Q: What does DFT-PBEsol give for Na3As-type Na3P (under biaxial strain of +2% in the (0001) plane, other dimensions fixed)?
A: The lowest optical-branch frequency at the BZ center (negative for an imaginary mode) is 88.31 1/cm.